[DFT (r2SCAN)] HfCu₂Zn in P4/mmm: unit cell volume = 59.90 Å³, number of atoms in the cell = 4
[DFT (r2SCAN)] V2SiO4 in Pmma: volume of the conventional unit cell = 420.0 Å³, number of atoms in the cell = 42